DFT results

cubic ZnS(110)/orthorhombic GdScO3(100) heterojunction by r²SCAN+rVV10 with HSE06 band edges (remark: 4f levels left out) → valence band step from the substrate to the film 1.61 eV, conduction band step from the substrate to the film -1.26 eV
hexagonal PbI2(0001) [4H polytype]/hexagonal MoTe2(0001) heterojunction by r²SCAN+rVV10 with HSE06 band edges → valence band step from the substrate to the film -1.39 eV, conduction band step from the substrate to the film -0.395 eV
cubic BaZrO3(100)/cubic Si(100) heterojunction by r²SCAN+rVV10 with HSE06 band edges → valence band step from the substrate to the film -3.16 eV, conduction band step from the substrate to the film 0.40 eV
rhombohedral Bi2Te3(0001)/tetragonal TlInTe2(100) heterojunction by r²SCAN+rVV10 with HSE06 band edges → valence band step from the substrate to the film 0.260 eV, conduction band step from the substrate to the film -0.391 eV
I4/m Ga2Te5(100) on P63mc CdS(10-10) by r²SCAN+rVV10 with HSE06 band edges → valence band step from the substrate to the film 0.450 eV, conduction band step from the substrate to the film -0.246 eV
P3121 GeO2(10-10) on R-3c CaCO3(10-11) by r²SCAN+rVV10 with HSE06 band edges → valence band step from the substrate to the film -1.62 eV, conduction band step from the substrate to the film -3.32 eV
P21/c La2SiO5(010) on Fm-3m CaTe(100) by r²SCAN+rVV10 with HSE06 band edges → valence band step from the substrate to the film -2.72 eV, conduction band step from the substrate to the film 1.50 eV
cubic SiC2N4(110)/cubic GaN(110) heterojunction by r²SCAN+rVV10 with HSE06 band edges → valence band step from the substrate to the film -1.57 eV, conduction band step from the substrate to the film 0.988 eV
cubic ZnTe(110)/rhombohedral ZnTiO3(10-14) heterojunction by r²SCAN+rVV10 with HSE06 band edges → valence band step from the substrate to the film 2.96 eV, conduction band step from the substrate to the film 0.23 eV
orthorhombic BeAl2O4(100)/hexagonal MoS2(0001) heterojunction by r²SCAN+rVV10 with HSE06 band edges → valence band step from the substrate to the film -0.818 eV, conduction band step from the substrate to the film 6.14 eV
orthorhombic YF3(010)/cubic SnTe(110) heterojunction by r²SCAN+rVV10 with HSE06 band edges → valence band step from the substrate to the film -6.21 eV, conduction band step from the substrate to the film 3.85 eV
cubic KF(100)/HfO2(010) [Pbca] heterojunction by r²SCAN+rVV10 with HSE06 band edges → valence band step from the substrate to the film -2.33 eV, conduction band step from the substrate to the film 0.0654 eV
cubic PbTe(110)/cubic LaAlO3(110) heterojunction by r²SCAN+rVV10 with HSE06 band edges → valence band step from the substrate to the film 2.76 eV
I-42d AgGaSe2(103) on 4H SiC(10-10) by r²SCAN+rVV10 with HSE06 band edges → valence band step from the substrate to the film 1.05 eV, conduction band step from the substrate to the film -0.703 eV
cubic ScN(100)/trigonal Tm2O2S(0001) heterojunction by r²SCAN+rVV10 with HSE06 band edges (remark: 4f levels left out) → valence band step from the substrate to the film 1.51 eV, conduction band step from the substrate to the film -1.70 eV
cubic CdS(110)/tetragonal AlGaAs2(100) [zincblende (110)] heterojunction by r²SCAN+rVV10 (remark: not checked against measurements) → valence band step from the substrate to the film -1.17 eV, conduction band step from the substrate to the film -1.02 eV
tetragonal BaZrN2(001)/monoclinic Ga2O3(100) heterojunction by r²SCAN+rVV10 with HSE06 band edges → valence band step from the substrate to the film 2.53 eV, conduction band step from the substrate to the film 0.347 eV
tetragonal CdGeAs2(110)/tetragonal CuInSe2(110) heterojunction by r²SCAN+rVV10 (remark: not checked against measurements) → valence band step from the substrate to the film -0.05 eV, conduction band step from the substrate to the film 0.06 eV
tetragonal AgGaSe2(101)/tetragonal MgGeP2(101) heterojunction, coincidence cell 2 by r²SCAN+rVV10 with HSE06 band edges (remark: this method missed its lab check) → valence band step from the substrate to the film 0.17 eV, conduction band step from the substrate to the film -0.53 eV
cubic Ar(110)/orthorhombic MgTe2O5(001) heterojunction by r²SCAN+rVV10 with HSE06 band edges → valence band step from the substrate to the film -5.80 eV, conduction band step from the substrate to the film 1.34 eV
4H SiC(10-10)/cubic Ca3SnO(100) heterojunction by r²SCAN+rVV10 with HSE06 band edges → valence band step from the substrate to the film -2.33 eV, conduction band step from the substrate to the film 0.57 eV
hexagonal SrP(10-10)/tetragonal Sr2TiO4(001) heterojunction by r²SCAN+rVV10 with HSE06 band edges → valence band step from the substrate to the film 2.96 eV, conduction band step from the substrate to the film 0.561 eV
orthorhombic Ag2GeS3(010)/rhombohedral YOF(01-12) heterojunction, coincidence cell 2 by r²SCAN+rVV10 with HSE06 band edges → valence band step from the substrate to the film 2.56 eV, conduction band step from the substrate to the film -2.48 eV
cubic InAs(110)/tetragonal ZnSnSb2(110) heterojunction by r²SCAN+rVV10 (remark: not checked against measurements) → valence band step from the substrate to the film -0.65 eV, conduction band step from the substrate to the film -0.67 eV